Calculated properties

Al2 O3 S5 W2 (P1); LDA (remark: doubtful: it includes the strain energy of another functional's geometry); ΔH_mix relative to WAlO₄ (P21/c) and WAlS₄ (P21/c): 104.7 meV per atom